Calculated properties

triclinic Al3Ga7 (P-1) | r2SCAN | interband ε2 (0.5 eV): 252 | interband ε2 (0.75 eV): 146 | interband ε2 (1 eV): 113 | interband ε2 (1.25 eV): 91 | interband ε2 (1.5 eV): 66 | interband ε2 (2 eV): 31
orthorhombic Zn4RhNiLa2 (Amm2) | r2SCAN | interband ε2 (3 eV): 14 | interband ε2 (5 eV): 7.1
tetragonal Ga2IrRhLa (P4/nmm) | r2SCAN | interband ε2 (0.5 eV): 49 | interband ε2 (0.75 eV): 43 | interband ε2 (1 eV): 37 | interband ε2 (1.25 eV): 26 | interband ε2 (1.5 eV): 30 | interband ε2 (2 eV): 21
orthorhombic Au5Mg6As (Immm) | r2SCAN | interband ε2 (0.5 eV): 109 | interband ε2 (0.75 eV): 94 | interband ε2 (1 eV): 72 | interband ε2 (1.25 eV): 45 | interband ε2 (1.5 eV): 28 | interband ε2 (2 eV): 16
Ni5Ga2Si (I4/mmm) | r2SCAN | interband ε2 (0.5 eV): 51 | interband ε2 (0.75 eV): 54 | interband ε2 (1 eV): 61 | interband ε2 (1.25 eV): 44 | interband ε2 (1.5 eV): 28 | interband ε2 (2 eV): 17
B2 ZnLu (Pm-3m) | r2SCAN | interband ε2 (3 eV): 14 | interband ε2 (5 eV): 5.1
monoclinic Cu2Pd8Ti (C2/m) | r2SCAN | interband ε2 (0.5 eV): 75 | interband ε2 (0.75 eV): 70 | interband ε2 (1 eV): 63 | interband ε2 (1.25 eV): 60 | interband ε2 (1.5 eV): 49 | interband ε2 (2 eV): 27
orthorhombic AlInBa3Ge2 (Imm2) | r2SCAN | interband ε2 (3 eV): 13 | interband ε2 (5 eV): 5.4
tetragonal Sc4SiSe3 (I4/mmm) | r2SCAN | interband ε2 (3 eV): 9.0 | interband ε2 (5 eV): 7.1
Ca2IrSi2 (P4/mbm) | r2SCAN | interband ε2 (0.5 eV): 11 | interband ε2 (0.75 eV): 7.6 | interband ε2 (1 eV): 19 | interband ε2 (1.25 eV): 20 | interband ε2 (1.5 eV): 11 | interband ε2 (2 eV): 13
1T-CrTe2 (P-3m1) | r2SCAN+rVV10 | interband ε2 (0.5 eV): 19 | interband ε2 (0.75 eV): 13 | interband ε2 (1 eV): 13 | interband ε2 (1.25 eV): 11 | interband ε2 (1.5 eV): 9.4 | interband ε2 (2 eV): 7.3
Eu2AsI (R-3m) | r2SCAN+rVV10 | interband ε2 (0.5 eV): 13 | interband ε2 (0.75 eV): 8.2 | interband ε2 (1 eV): 5.1 | interband ε2 (1.25 eV): 3.0 | interband ε2 (1.5 eV): 1.9 | interband ε2 (2 eV): 3.0
hexagonal Al3Au2Y (P6/mmm) | r2SCAN | interband ε2 (3 eV): 15 | interband ε2 (5 eV): 7.0
cubic PdRuLiSi (F-43m) | r2SCAN | interband ε2 (3 eV): 10 | interband ε2 (5 eV): 7.6
tetragonal In12ScY3 (P4/mmm) | r2SCAN | interband ε2 (0.5 eV): 48 | interband ε2 (0.75 eV): 20 | interband ε2 (1 eV): 37 | interband ε2 (1.25 eV): 43 | interband ε2 (1.5 eV): 39 | interband ε2 (2 eV): 28
La3IrPt2Ga3 (P-62m) | r2SCAN | interband ε2 (0.5 eV): 72 | interband ε2 (0.75 eV): 57 | interband ε2 (1 eV): 28 | interband ε2 (1.25 eV): 22 | interband ε2 (1.5 eV): 23 | interband ε2 (2 eV): 14
orthorhombic Rh5NbHf6 (Immm) | r2SCAN | interband ε2 (0.5 eV): 83 | interband ε2 (0.75 eV): 54 | interband ε2 (1 eV): 40 | interband ε2 (1.25 eV): 34 | interband ε2 (1.5 eV): 29 | interband ε2 (2 eV): 20
LaNi2Ga2 (I4/mmm) | r2SCAN | interband ε2 (0.5 eV): 66 | interband ε2 (0.75 eV): 39 | interband ε2 (1 eV): 28 | interband ε2 (1.25 eV): 21 | interband ε2 (1.5 eV): 20 | interband ε2 (2 eV): 16
orthorhombic Ga2Ir2Ti (Pmmn) | r2SCAN | interband ε2 (0.5 eV): 55 | interband ε2 (0.75 eV): 30 | interband ε2 (1 eV): 17 | interband ε2 (1.25 eV): 20 | interband ε2 (1.5 eV): 26 | interband ε2 (2 eV): 24
orthorhombic PtCo3Mn4 (Pmmm) | r2SCAN | interband ε2 (0.5 eV): 47 | interband ε2 (0.75 eV): 25 | interband ε2 (1 eV): 19 | interband ε2 (1.25 eV): 17 | interband ε2 (1.5 eV): 13 | interband ε2 (2 eV): 15
V2Rh3Ir3 (Amm2) | r2SCAN | interband ε2 (3 eV): 32 | interband ε2 (5 eV): 8.9
NbPd2Pt (I4/mmm) | r2SCAN | interband ε2 (3 eV): 39 | interband ε2 (5 eV): 7.9
Sr2Pt4Al3Ge (P-4m2) | r2SCAN | interband ε2 (0.5 eV): 87 | interband ε2 (0.75 eV): 43 | interband ε2 (1 eV): 32 | interband ε2 (1.25 eV): 29 | interband ε2 (1.5 eV): 18 | interband ε2 (2 eV): 17
hexagonal CrTiGe (P-62m) | r2SCAN | interband ε2 (3 eV): 14 | interband ε2 (5 eV): 9.4